First-principles data

With SevenNet-0 (machine-learned potential), we obtain for RbFeSe$_{2}$ (No. 15) a volume of the conventional unit cell (Z = 4) of 490.5 Å³ and a volume per atom of 30.66 Å³.
With r2SCAN+rVV10, we obtain for BaPd (No. 194) a volume of the conventional unit cell (Z = 2) of 121.7 Å³.
Calculations on Tl$_{2}$EuTe$_{2}$ (No. 164) with DFT (r2SCAN) yield a volume of the conventional unit cell (5 atoms) of 189.1 Å³.
With HISS, we obtain for Ca$_{2}$ZnRu$_{2}$ (No. 12) a volume of the conventional unit cell (Z = 2) of 207.7 Å³.
With r2SCAN+U, we obtain for Sr$_{16}$V$_{12}$O$_{39}$ (No. 1) a volume of the conventional unit cell (67 atoms) of 836.2 Å³.
Calculations on CuAg$_{3}$Zn$_{4}$ (No. 123) with DFT-PBEsol yield a volume of the conventional unit cell of 115.6 Å³, a number of formula units Z of 1 and a volume per atom of 14.45 Å³.
With MACE-MPA-0 (machine-learned potential), we obtain for Ruddlesden–Popper bilayer strontium ruthenate (No. 139) a volume of the conventional unit cell of 324.1 Å³ and a number of atoms in the cell of 24.
Calculations on Cs$_{4}$TlCl$_{5}$ (No. 79) with SevenNet-l3i5+D3(BJ) (machine-learned potential) yield a volume of the conventional unit cell of 802.0 Å³ and a number of formula units Z of 2.
With DFT-PBEsol, we obtain for ScTiP$_{2}$ (No. 123) a volume of the conventional unit cell of 65.72 Å³ and a number of formula units Z of 1.
Calculations on B3 silver(I) chloride with revPBE yield a volume of the conventional unit cell (8 atoms) of 229.0 Å³.
With SevenNet-l3i5 (machine-learned potential), we obtain for La$_{5}$YO$_{9}$ (No. 156) a volume of the conventional unit cell of 242.5 Å³ and a number of formula units Z of 1.
Calculations on Cu$_{8}$NiV$_{7}$O$_{32}$ (No. 8) with r2SCAN+U+rVV10 yield a volume of the conventional unit cell of 1012 Å³ and a number of atoms in the cell of 96.
Calculations on Ga$_{2}$GeSiO$_{7}$ (No. 8) with DFT-PBEsol yield a volume of the conventional unit cell (22 atoms) of 242.8 Å³.
With DFT (r2SCAN), we obtain for U$_{2}$OsC$_{2}$ (No. 139) a volume of the conventional unit cell of 150.3 Å³ and a number of formula units Z of 2.
With r2SCAN+rVV10, we obtain for BaYAlTe$_{4}$ (No. 11) a volume of the conventional unit cell (14 atoms) of 479.1 Å³.
With r2SCAN+rVV10, we obtain for La$_{4}$SnAsTe$_{2}$ (No. 10) a volume of the conventional unit cell of 266.0 Å³ and a number of formula units Z of 1.
With PW91, we obtain for Sc2BN3 (P-3m1) a volume of the conventional unit cell (Z = 1) of 57.09 Å³.
Calculations on NGO (No. 62) with vdW-DF2 yield a volume of the conventional unit cell of 254.2 Å³ and a number of formula units Z of 4.
Calculations on Ir$_{5}$Zn$_{3}$ (No. 65) with MS0 yield a volume of the conventional unit cell (Z = 2) of 218.6 Å³.
With DFT (LDA), we obtain for Ta$_{2}$CSi (No. 25) a volume of the conventional unit cell of 56.03 Å³ and a number of formula units Z of 1.
With r2SCAN+rVV10, we obtain for Ni2TeS (Pmmn) a volume of the conventional unit cell of 131.1 Å³ and a number of atoms in the cell of 8.
Calculations on CaY4In5 (P4/mmm) with DFT (r2SCAN) yield a volume of the conventional unit cell (Z = 1) of 268.3 Å³.
Calculations on YNi$_{4}$PSe$_{4}$ (No. 12) with r2SCAN+rVV10 yield a volume of the conventional unit cell (Z = 8) of 1455 Å³.
Calculations on LiFe$_{2}$F$_{7}$ (No. 15) with r2SCAN+U yield a volume of the conventional unit cell (40 atoms) of 539.6 Å³.
With DFT (r2SCAN), we obtain for BaGeSb$_{2}$ (No. 122) a volume of the conventional unit cell (16 atoms) of 557.8 Å³.
Calculations on Y$_{3}$ScS$_{4}$ (No. 221) with DFT-PBEsol yield a volume of the conventional unit cell of 156.7 Å³ and a number of atoms in the cell of 8.
Calculations on GaAlBSb$_{3}$ (No. 44) with MACE-MPA-0 (machine-learned potential) yield a volume of the conventional unit cell (12 atoms) of 307.6 Å³.
Calculations on LiAgHgI$_{4}$ (No. 82) with r2SCAN+rVV10 yield a volume of the conventional unit cell (14 atoms) of 502.0 Å³.
With DFT-PBEsol, we obtain for AgLiTa2S6 (Cmmm) a volume of the conventional unit cell of 388.5 Å³ and a number of atoms in the cell of 20.
With hybrid DFT (HSE06), we obtain for Cd$_{3}$In$_{2}$GaP$_{3}$Se$_{3}$ (No. 8) a volume of the conventional unit cell of 627.0 Å³ and a number of atoms in the cell of 24.
Calculations on C$_{4}$H$_{5}$N$_{3}$O$_{2}$ (No. 1) with HSE06+D3 yield a volume of the conventional unit cell (Z = 1) of 133.8 Å³ and a volume per atom of 9.561 Å³.
Calculations on Cd$_{7}$S$_{6}$Te (No. 166) with DFT-PBEsol yield a volume of the conventional unit cell (hexagonal axes, Z = 3) of 862.4 Å³ and a volume per atom of 20.53 Å³.